{"compound": "MoPt2", "space_group": "Fd-3m", "method": "WC", "unit-cell volume [Å³]": 380.4, "number of formula units Z": 8}
{"compound": "Hf4Zr2CoBi2 intermetallic", "space_group": "Amm2", "method": "r²SCAN+rVV10", "volume of the unit cell (18 atoms) [Å³]": 382.9}
{"compound": "Hg6SSe5", "space_group": "P3m1", "method": "Stillinger-Weber (force field)", "volume of the conventional unit cell (12 atoms) [Å³]": 331.2}
{"compound": "Sc2OBr3", "space_group": "C2/m", "method": "r²SCAN+rVV10", "unit-cell volume [Å³]": 573.1, "number of atoms in the cell": 24}